{"formula": "K2ZnO2", "sg": "Ibam", "xc": "SevenNet-0 (machine-learned potential)", "volume of the unit cell (Z = 4) [Å³]": 350.4, "volume per atom [Å³]": 17.52}
{"formula": "TeSe", "sg": "P4/mmm", "xc": "GGA-PBEsol", "volume of the unit cell [Å³]": 52.84, "number of atoms in the cell": 2}
{"formula": "Ni2SSe", "sg": "P3m1", "xc": "rSCAN", "volume of the unit cell [Å³]": 67.92, "number of formula units Z": 1}
{"formula": "V2CoC", "sg": "R3m", "xc": "r2SCAN-L", "volume of the unit cell (hexagonal axes) [Å³]": 130.5, "number of formula units Z": 3}
{"formula": "chalcopyrite zinc silicon diphosphide", "xc": "PET-MAD-S 1.6 (machine-learned potential)", "volume of the unit cell [Å³]": 303.1, "number of formula units Z": 4, "volume per atom [Å³]": 18.94}
{"formula": "Sb4N5", "sg": "I4/m", "xc": "PET-OMAD-S (machine-learned potential)", "volume of the unit cell (18 atoms) [Å³]": 265.1}
{"formula": "ZrMoN", "sg": "P4/nmm", "xc": "PET-MAD-S 1.6 (machine-learned potential)", "volume of the unit cell (6 atoms) [Å³]": 80.93}
{"formula": "Cr3Si-type triniobium aluminide", "xc": "r²SCAN", "volume of the unit cell (8 atoms) [Å³]": 139.3, "volume per atom [Å³]": 17.42}
{"formula": "Mn3Fe4Co2Ni", "sg": "Pmmm", "xc": "MEAM (force field)", "volume of the unit cell (Z = 1) [Å³]": 117.3}
{"formula": "RbSnScF6", "sg": "P1", "xc": "GGA-PBEsol", "volume of the unit cell (9 atoms) [Å³]": 158.0, "volume per atom [Å³]": 17.55}
{"formula": "HfZr2Co3Zn3In3", "sg": "Imm2", "xc": "PET-MAD-S 1.6 (machine-learned potential)", "volume of the unit cell [Å³]": 387.3, "number of formula units Z": 2, "volume per atom [Å³]": 16.14}
{"formula": "K4(O2)F2", "sg": "Cmmm", "xc": "r2SCAN+rVV10", "volume of the unit cell (16 atoms) [Å³]": 349.8}
{"formula": "BaHfCo4P4", "sg": "P4/mmm", "xc": "r²SCAN", "volume of the unit cell [Å³]": 151.0, "number of formula units Z": 1}
{"formula": "NbCuGaAl", "sg": "Pmmm", "xc": "r²SCAN", "volume of the unit cell [Å³]": 58.68, "number of atoms in the cell": 4}
{"formula": "HfTi3In2C2", "sg": "P3m1", "xc": "r²SCAN", "volume of the unit cell [Å³]": 125.5, "number of formula units Z": 1, "volume per atom [Å³]": 15.69}
{"formula": "Mn4SSe3", "sg": "Cm", "xc": "r²SCAN", "remark": "not the ground state", "volume of the unit cell [Å³]": 400.8, "number of formula units Z": 2}
{"formula": "plumbous bromide", "sg": "P-3m1", "xc": "LDA", "volume of the unit cell [Å³]": 97.41, "number of atoms in the cell": 3, "volume per atom [Å³]": 32.47}
{"formula": "Ga2AlP3", "sg": "C2221", "xc": "MACE-MPA-0 (machine-learned potential)", "volume of the unit cell [Å³]": 500.5, "number of atoms in the cell": 24, "volume per atom [Å³]": 20.85}
{"formula": "Na4SiCN4", "sg": "C2/m", "xc": "PET-OMat-S (machine-learned potential)", "remark": "doubtful: the cell isn't fully relaxed", "volume of the unit cell (Z = 2) [Å³]": 299.0}
{"formula": "Ir3InB", "sg": "Pm-3m", "xc": "r²SCAN", "volume of the unit cell [Å³]": 70.95, "number of formula units Z": 1, "volume per atom [Å³]": 14.19}
{"formula": "AcAs", "sg": "Fm-3m", "xc": "HSEsol", "volume of the unit cell [Å³]": 259.3, "number of formula units Z": 4, "volume per atom [Å³]": 32.41}
{"formula": "Al5P4As", "sg": "I-4", "xc": "GFN1-xTB (tight binding)", "volume of the unit cell [Å³]": 428.7, "number of formula units Z": 2}
{"formula": "RbAgP", "sg": "P63/mmc", "xc": "r2SCAN+rVV10", "volume of the unit cell [Å³]": 163.5, "number of formula units Z": 2, "volume per atom [Å³]": 27.25}
{"formula": "aluminum orthoniobate", "sg": "Fd-3m", "xc": "r²SCAN", "volume of the unit cell (48 atoms) [Å³]": 584.8, "volume per atom [Å³]": 12.18}
{"formula": "ilmenite-type LiAsO3", "sg": "R-3", "xc": "GGA-PBEsol", "volume of the unit cell (hexagonal axes, Z = 6) [Å³]": 289.3}
{"formula": "Cs4BaCaH8", "sg": "P4/nmm", "xc": "r²SCAN", "volume of the unit cell (28 atoms) [Å³]": 700.6, "volume per atom [Å³]": 25.02}
{"formula": "gadolinium ferroborate", "sg": "R32", "xc": "r2SCAN+U", "volume of the unit cell (hexagonal axes) [Å³]": 603.6, "number of atoms in the cell": 60, "volume per atom [Å³]": 10.06}
{"formula": "CsK2", "sg": "P63/mmc", "xc": "LDA", "remark": "doubtful", "volume of the unit cell (12 atoms) [Å³]": 899.7}
{"formula": "LiMnV(PO4)2F2", "sg": "P1", "xc": "r2SCAN+U", "volume of the unit cell [Å³]": 170.9, "number of atoms in the cell": 15}
{"formula": "cubic perovskite CsCaF3", "sg": "Pm-3m", "xc": "r2SCAN+rVV10", "volume of the unit cell [Å³]": 90.25, "number of formula units Z": 1, "volume per atom [Å³]": 18.05}
{"formula": "Li2InAlSe2S2", "sg": "C2", "xc": "HSE", "volume of the unit cell [Å³]": 362.4, "number of formula units Z": 2, "volume per atom [Å³]": 22.65}
{"formula": "Ta2P2SO", "sg": "P-1", "xc": "MACE-MPA-0 (machine-learned potential)", "volume of the unit cell [Å³]": 184.2, "number of formula units Z": 2}